Simulation summary

formula & space group & case & method & result \\
\hline
NH4Na2Tl3Be2InAlF14 & P1 & - & r2SCAN+rVV10 & E_f -2.53 eV per atom \\
Sc2Ni2Rh4B & I4/mmm & - & r2SCAN meta-GGA & shear modulus 85.1 GPa; E-modulus 223 GPa; transverse contraction ratio 0.31; theoretical density 8.71 g cm⁻³; incompressibility K 198 GPa; universal elastic anisotropy (A_U) 0.14 \\
Gd3CuO6 & P-1 & (2-11) facet & r2SCAN+U & VBM depth below vacuum 5.88 eV \\
TiNi6Si & P4/mmm & - & OFR2 & magnetic moment 0.00 μB/atom \\